Computed values

Ba2PdF6 (space group Cmce)
functional: DFT-r2SCAN
CV at 50 K: 60.3 J/(mol K)
CV at 100 K: 123.3 J/(mol K)
CV at 200 K: 180.0 J/(mol K)
CV at 298 K: 200.7 J/(mol K)
CV at 600 K: 217.8 J/(mol K)
CV at 1000 K: 222.3 J/(mol K)

CaFePC (space group P4/nmm)
functional: PBEsol+DMFT
electronic specific heat coefficient Cel/T: 27.808 mJ/(mol K²)

Cs3Cu8Se6 (space group C2/m)
functional: DFT-r2SCAN
hull distance: 17 meV per atom
cohesive energy (E_coh): 3.41 eV atom⁻¹
total DOS at the Fermi energy: 0.32 per eV per atom
band-structure Sommerfeld coefficient γ_band: 12.9 mJ/(mol K²)
ρ_calc: 5.99 g cm⁻³

an amorphous solid of 22.8% PbO, 5.8% Bi2O3, 13.0% Al2O3, 58.5% SiO2 by moles
functional: r2SCAN+rVV10
remark: a learned potential made the glass
S_vib(300 K): 2.26 k_B per atom
zero-point energy: 86.9 meV per atom

UOs3B2 (space group P6/mmm)
functional: DFT-r2SCAN
hull distance: 0.0 meV per atom
cohesive energy (E_coh): 7.44 eV atom⁻¹
total DOS at the Fermi energy: 0.40 per eV per atom
band-structure Sommerfeld coefficient γ_band: 5.64 mJ/(mol K²)
ρ_calc: 17.45 g cm⁻³
formation energy with SOC: -0.421 eV atom⁻¹

ScFeNiAl (space group F-43m)
functional: DFT-r2SCAN
hull distance: 148 meV per atom
cohesive energy (E_coh): 4.57 eV atom⁻¹
total DOS at the Fermi energy: 0.54 per eV per atom
band-structure Sommerfeld coefficient γ_band: 5.08 mJ/(mol K²)
ρ_calc: 5.52 g cm⁻³

YCo2In (space group Pmma)
functional: DFT-r2SCAN
hull distance: 21 meV per atom
cohesive energy (E_coh): 4.29 eV atom⁻¹
total DOS at the Fermi energy: 0.55 per eV per atom
band-structure Sommerfeld coefficient γ_band: 5.20 mJ/(mol K²)
ρ_calc: 7.35 g cm⁻³

Ca6RuO8 (space group Fm-3m)
functional: DFT-r2SCAN
S_vib(50 K): 9 J/(mol K)
S_vib(100 K): 52 J/(mol K)
S_vib(200 K): 176 J/(mol K)
S_vib(298 K): 286 J/(mol K)
S_vib(600 K): 520 J/(mol K)
S_vib(1000 K): 705 J/(mol K)

moganite-type AlPO4 (space group P2/c)
functional: DFT-r2SCAN
CV at 50 K: 13.8 J/(mol K)
CV at 100 K: 34.2 J/(mol K)
CV at 200 K: 67.2 J/(mol K)
CV at 298 K: 90.0 J/(mol K)
CV at 600 K: 124.8 J/(mol K)
CV at 1000 K: 139.2 J/(mol K)
lab value: AlPO4 (berlinite, P3121): heat capacity 93.2 J/(mol K) (single crystal, 298 K)

Au8GaSb2 (space group C2/m)
functional: DFT-r2SCAN
hull distance: 69 meV per atom
cohesive energy (E_coh): 3.20 eV atom⁻¹
total DOS at the Fermi energy: 0.36 per eV per atom
band-structure Sommerfeld coefficient γ_band: 9.2 mJ/(mol K²)
ρ_calc: 13.76 g cm⁻³
formation energy with SOC: 0.008 eV atom⁻¹

BaFe2C2 (space group I4/mmm)
functional: PBEsol+DMFT
electronic specific heat coefficient Cel/T: 8.815 mJ/(mol K²)

Cs3Lu2Cl9 (space group R-3c)
functional: r2SCAN+rVV10
CV at 50 K: 168 J/(mol K)
CV at 100 K: 259 J/(mol K)
CV at 200 K: 319 J/(mol K)
CV at 298 K: 335 J/(mol K)
CV at 600 K: 346 J/(mol K)
CV at 1000 K: 347 J/(mol K)

Au2ZnIn (space group Pmmn)
functional: DFT-r2SCAN
hull distance: 35 meV per atom
cohesive energy (E_coh): 2.90 eV atom⁻¹
total DOS at the Fermi energy: 0.32 per eV per atom
band-structure Sommerfeld coefficient γ_band: 3.04 mJ/(mol K²)
ρ_calc: 12.02 g cm⁻³
formation energy with SOC: -0.232 eV atom⁻¹

MgNi2Bi4 (space group Cmcm)
functional: r2SCAN+rVV10
hull distance: 0.0 meV per atom
cohesive energy (E_coh): 3.23 eV atom⁻¹
total DOS at the Fermi energy: 0.41 per eV per atom
band-structure Sommerfeld coefficient γ_band: 6.79 mJ/(mol K²)
ρ_calc: 9.69 g cm⁻³
formation energy with SOC: -0.077 eV atom⁻¹

full-Heusler Pd2TiSn
functional: DFT-r2SCAN
hull distance: 25 meV per atom
cohesive energy (E_coh): 4.64 eV atom⁻¹
total DOS at the Fermi energy: 0.57 per eV per atom
band-structure Sommerfeld coefficient γ_band: 5.40 mJ/(mol K²)
ρ_calc: 9.53 g cm⁻³
formation energy with SOC: -0.603 eV atom⁻¹

Ti5Al2C3 MAX phase
functional: DFT-r2SCAN
heat capacity per unit mass at 300 K: 0.587 kJ/(kg K)
molar electronic heat capacity Ce: 2 J/(mol K)